Calculated properties

| crystal | space group | system | observed | method | MLIP harmonic C<sub>V</sub>(298 K) [J/(mol K)] |
|---|---|---|---|---|---|
| orthorhombic TiGa<sub>2</sub>Sn<sub>2</sub> | Immm | - | - | PET-MAD, harmonic, at constant volume, on a structure that the potential relaxed and DFT didn't | 119.5 |
| orthorhombic Ge<sub>2</sub>SiP<sub>4</sub> | Pnma | - | - | PET-MAD, harmonic, at constant volume, on a structure that the potential relaxed and DFT didn't | 149.8 |
| tetragonal Mg<sub>3</sub>NTe<sub>2</sub> | P4/nmm | - | - | PET-MAD, harmonic, at constant volume, on a structure that the potential relaxed and DFT didn't | 134.4 |
| Tl2Sb2TeS3 | P-1 | - | - | a learned potential, harmonic, at constant volume, on a structure that the potential relaxed and DFT didn't | 191.2 |
| rhombohedral Sr<sub>2</sub>CuO<sub>2</sub>Cl | R-3m | - | - | a learned potential, harmonic, at constant volume, without any electrons' part, on a structure that the potential relaxed and DFT didn't | 130.8 |
| tetragonal Fe<sub>3</sub>Ni<sub>2</sub> | P4/mmm | - | - | a learned potential, harmonic, at constant volume, without any electrons' part, on a structure that the potential relaxed and DFT didn't | 114.5 |
| Fe3Al2Si3O12 | Ia-3d | element: Fe | heat capacity = 356 J/(mol K) (almandine (garnet)) | a learned potential, harmonic, at constant volume, on a structure that the potential relaxed and DFT didn't | 330 |
| trigonal NiCo<sub>3</sub>S<sub>4</sub> | P-3m1 | - | - | PET-OMat, harmonic, at constant volume, on a structure that the potential relaxed and DFT didn't | 173.6 |
| rhombohedral Li<sub>2</sub>TiS<sub>3</sub> | R-3 | - | - | PET-MAD, harmonic, at constant volume, on a structure that the potential relaxed and DFT didn't | 133.2 |
| Ir2VO7 | P21/c | - | - | PET-MAD, harmonic, at constant volume, on a structure that the potential relaxed and DFT didn't | 179 |
| orthorhombic Sc<sub>3</sub>RhB<sub>2</sub> | Pmmm | - | - | PET-OMat, harmonic, at constant volume, on a structure that the potential relaxed and DFT didn't | 120.0 |
| triclinic AlB<sub>8</sub> | P-1 | - | - | PET-MAD, harmonic, at constant volume, on a structure that the potential relaxed and DFT didn't | 122.4 |
| orthorhombic Mn<sub>2</sub>NF | Cmmm | - | - | PET-OMat, harmonic, at constant volume, on a structure that the potential relaxed and DFT didn't | 84.4 |
| CaSO4 | Pmn21 | - | CaSO4 (Cmcm): heat capacity = 99.7 J/(mol K) (298 K, anhydrous) | a learned potential, harmonic, at constant volume, without any electrons' part, on a structure that the potential relaxed and DFT didn't | 97.2 |
| Te2S | Pmc21 | - | - | PET-MAD, harmonic, at constant volume, on a structure that the potential relaxed and DFT didn't | 72.0 |
| hexagonal La<sub>2</sub>Si<sub>3</sub>O<sub>9</sub> | P6<sub>3</sub>/m | - | - | a learned potential, harmonic, at constant volume, without any electrons' part, on a structure that the potential relaxed and DFT didn't | 234 |
| monoclinic Y<sub>7</sub>Ge | C2/m | - | - | PET-OMat, harmonic, at constant volume, on a structure that the potential relaxed and DFT didn't | 195.2 |
| tetragonal Sr<sub>2</sub>NiWO<sub>6</sub> | I4/m | - | - | a learned potential, harmonic, at constant volume, on a structure that the potential relaxed and DFT didn't | 197 |
| Ba23HgSb8(BO3)8 | P3m1 | - | - | a learned potential, harmonic, at constant volume, without any electrons' part, on a structure that the potential relaxed and DFT didn't | 1274 |
| orthorhombic AgLaMgSe<sub>3</sub> | Pnma | - | - | PET-MAD, harmonic, at constant volume, on a structure that the potential relaxed and DFT didn't | 144.6 |
| La3YNi2TiSnO12 | P21/m | - | - | a learned potential, harmonic, at constant volume, without any electrons' part, on a structure that the potential relaxed and DFT didn't | 398 |
| tetragonal Hf<sub>2</sub>ZrGeO<sub>8</sub> | I-42m | - | - | a learned potential, harmonic, at constant volume, on a structure that the potential relaxed and DFT didn't | 216 |
| triclinic Na<sub>5</sub>Mn<sub>2</sub>AlF<sub>12</sub> | P-1 | - | - | a learned potential, harmonic, at constant volume, on a structure that the potential relaxed and DFT didn't | 428 |
| hexagonal TaP | P6<sub>3</sub>/mmc | - | - | a learned potential, harmonic, at constant volume, without any electrons' part, on a structure that the potential relaxed and DFT didn't | 43.6 |